Computed values

CuFeGaGeO6 [Cm, #8] was studied in r2SCAN+U+rVV10, where its rigidity modulus equals 63 GPa and its E-modulus equals 166 GPa.
Within DFT-r2SCAN, Ca2IrPd3Si4 [P-4m2] is found to have a rigidity modulus of 51.3 GPa, an E-modulus of 135 GPa, a Poisson's ratio of 0.32, a theoretical density of 6.83 g/cc, a bulk modulus (K) of 124 GPa and a universal elastic anisotropy index of 0.24.